Q: What does DFT-r2SCAN give for Pt3Ga2S2 (R-3m)?
A: The average Bader volume per Pt atom is 18.8 Å3, the average Bader volume per Ga atom is 14.0 Å3 and the average Bader volume per S atom is 18.3 Å3.

Task: estimate the DFT-r2SCAN result for Mg1 O6 Sn1 Te1 (P-31c) (absolute temperature 300 K).
Answer: lattice contribution to the thermal conductivity parallel to a 20 W/(m K), lattice thermal conductivity along [010] 20 W/(m K) and phonon thermal conductivity parallel to c 25 W/(m K)

Q: What does DFT (LDA) give for Hf2 S5 Se1 Sn1 (P3m1)?
A: The calculated E_g (direct) is 1.289 eV.

Task: estimate the r2SCAN+rVV10 result for Cr1 S3 Sn1 (P21/m).
Answer: shear modulus of elasticity 25.5 GPa, modulus of elasticity in tension 64.1 GPa, ν 0.26, mass density 4.35 g/cc, bulk modulus 35.9 GPa and universal anisotropy index A^U 3.2